Computed values

cubic RuCoCuAl (No. 216) by MACE-MPA-0 (machine-learned potential) → unit cell volume (16 atoms) 202.4 Å³
hexagonal antimony selenobromide (SbSeBr) (No. 186) by r2SCAN+D4 → unit cell volume 180.6 Å³, number of atoms in the cell 6
hexagonal Pd2Pb (No. 194) by DFT-PBE → unit cell volume 464.7 Å³, number of atoms in the cell 24
trigonal Li2ThN2 (No. 164) by DFT-r2SCAN → unit cell volume 65.10 Å³, number of atoms in the cell 5